Computed values

When Ca₂Pd₄Zn₅ (Fmmm) is calculated with r2SCAN, the elastic stiffness constant C44 is 34.4 GPa, the elastic stiffness constant C55 is 47.0 GPa and the elastic stiffness constant C66 is 34.7 GPa.

When Ca₂RhIr₃Ge₄ (P4̄m2) is calculated with r2SCAN, the elastic stiffness constant C11 is 183 GPa, the elastic stiffness constant C12 is 120 GPa, the elastic stiffness constant C13 is 124 GPa, the elastic stiffness constant C33 is 193 GPa, the elastic stiffness constant C44 is 42.0 GPa and the elastic stiffness constant C66 is 54.7 GPa.

When HfZn₂Ge₂ (Cmcm) is calculated with r2SCAN, the elastic stiffness constant C11 is 209 GPa, the elastic stiffness constant C12 is 77.5 GPa, the elastic stiffness constant C13 is 70.2 GPa, the elastic stiffness constant C22 is 146 GPa, the elastic stiffness constant C23 is 77.7 GPa and the elastic stiffness constant C33 is 208 GPa.

We ran r2SCAN on LiP₅ (Pna2₁) and found that its elastic stiffness constant C11 is 85.5 GPa, its elastic stiffness constant C12 is 19.8 GPa, its elastic stiffness constant C13 is 16.6 GPa, its elastic stiffness constant C22 is 56.1 GPa, its elastic stiffness constant C23 is 9.5 GPa and its elastic stiffness constant C33 is 144 GPa.

When ZrPtZn₂ (F4̄3m) is calculated with r2SCAN, the elastic stiffness constant C11 is 163 GPa, the elastic stiffness constant C12 is 143 GPa and the elastic stiffness constant C44 is 51.4 GPa.

When Ba₆As₂PN (P2₁/c) is calculated with r²SCAN+rVV10, the elastic stiffness constant C11 is 44.5 GPa, the elastic stiffness constant C12 is 29.4 GPa, the elastic stiffness constant C13 is 27.8 GPa, the elastic stiffness constant C22 is 62.5 GPa, the elastic stiffness constant C23 is 24.3 GPa and the elastic stiffness constant C33 is 48.7 GPa.

We ran r2SCAN on MnPdCu₄ (C2/m) and found that its elastic stiffness constant C11 is 210 GPa, its elastic stiffness constant C12 is 133 GPa, its elastic stiffness constant C13 is 104 GPa, its elastic stiffness constant C22 is 182 GPa, its elastic stiffness constant C23 is 135 GPa and its elastic stiffness constant C33 is 223 GPa.

We ran r2SCAN on Zr₃SiC₂ (P6₃/mmc) and found that its elastic stiffness constant C11 is 331 GPa, its elastic stiffness constant C12 is 92.5 GPa, its elastic stiffness constant C13 is 105 GPa, its elastic stiffness constant C33 is 313 GPa and its elastic stiffness constant C44 is 133 GPa.

We ran r2SCAN on Nb2CoPd (P4/mmm) and found that its elastic stiffness constant C11 is 286 GPa, its elastic stiffness constant C12 is 124 GPa, its elastic stiffness constant C13 is 153 GPa, its elastic stiffness constant C33 is 308 GPa, its elastic stiffness constant C44 is 102 GPa and its elastic stiffness constant C66 is 28.1 GPa.

We ran r²SCAN+rVV10 on Fe₂TaTe₃ (P2₁/m) and found that its elastic stiffness constant C44 is 37.0 GPa, its elastic stiffness constant C55 is 23.3 GPa, its elastic stiffness constant C66 is 17.1 GPa, its elastic stiffness constant C15 is 4.9 GPa, its elastic stiffness constant C25 is 5.2 GPa and its elastic stiffness constant C35 is 25.1 GPa.

When Nb₃B₂ (P4/mbm) is calculated with r2SCAN, the elastic stiffness constant C11 is 508 GPa, the elastic stiffness constant C12 is 112 GPa, the elastic stiffness constant C13 is 131 GPa, the elastic stiffness constant C33 is 447 GPa, the elastic stiffness constant C44 is 184 GPa and the elastic stiffness constant C66 is 152 GPa.

When Cu₂ZnSiSe₂S₂ (C2) is calculated with r2SCAN, the elastic stiffness constant C11 is 125 GPa, the elastic stiffness constant C12 is 65.4 GPa, the elastic stiffness constant C13 is 49.5 GPa, the elastic stiffness constant C22 is 109 GPa, the elastic stiffness constant C23 is 65.1 GPa and the elastic stiffness constant C33 is 123 GPa.